First-principles data

[DFT-r2SCAN] Sr7LaTa6V2O24 (R3): cell volume (hexagonal axes) = 1546 Å³, number of atoms in the cell = 120, volume per atom = 12.88 Å³
[DFT-HSE06] Bi2Mg2SrO8 (R-3, #148): unit-cell volume (hexagonal axes) = 550.0 Å³, number of atoms in the cell = 39
[DFT-HSE06] sodium hexafluorohafnate (Na2HfF6) (R3, #146): unit-cell volume (hexagonal axes, Z = 3) = 438.5 Å³
[DFT-PBEsol] hafnium(IV) nitride (Hf3N4) (C2/m, #12): cell volume (Z = 2) = 181.1 Å³
[DFT-r2SCAN] CrCuNaSe3 (P21/m, #11): volume of the unit cell = 249.8 Å³, number of atoms in the cell = 12
[DFT-r2SCAN] rubidium hexafluorotungstate(V) (RbWF6) (R-3, #148): volume of the conventional unit cell (hexagonal axes) = 385.2 Å³, number of formula units Z = 3, volume per atom = 16.05 Å³
[MACE-MPA-0 (machine-learned potential)] FeCo2PdNi4 (P-4m2): unit cell volume (Z = 1) = 93.71 Å³, volume per atom = 11.71 Å³
[Stillinger-Weber (force field)] Hg4CdSe4Te (I-4m2, #119): unit-cell volume = 582.0 Å³, number of atoms in the cell = 20, volume per atom = 29.10 Å³
[PET-OMAD-S (machine-learned potential)] fcc nickel hydride: unit-cell volume = 49.43 Å³, number of atoms in the cell = 8
[DFT-PBE] Pb3Sn2Si3 (Pm, #6) (remark: doubtful: it relaxed to a cell whose proportions differ from the given one's by over 8%): unit cell volume = 253.1 Å³, number of formula units Z = 1
[r²SCAN+D3(BJ)] Ru2V2Ti2ZrHf (P-4m2, #115): unit-cell volume = 129.9 Å³, number of atoms in the cell = 8
[r²SCAN+rVV10] Ta4PdCo2Se12 (C2/m, #12): volume of the unit cell = 812.8 Å³, number of atoms in the cell = 38, volume per atom = 21.39 Å³
[DFT-r2SCAN] yttrium tantalate (YTaO4) (I41md, #109): volume of the unit cell = 317.1 Å³, number of atoms in the cell = 24
[DFT-r2SCAN] MoLaN3 (Ama2, #40): volume of the unit cell = 325.5 Å³, number of formula units Z = 4, volume per atom = 16.27 Å³
[DFT (LDA)] titanium disulfide (TiS2) (P63/mmc, #194): unit cell volume (Z = 2) = 105.6 Å³
[r²SCAN+rVV10] ZrTa2O7 (Pnma): volume of the unit cell = 462.4 Å³, number of atoms in the cell = 40, volume per atom = 11.56 Å³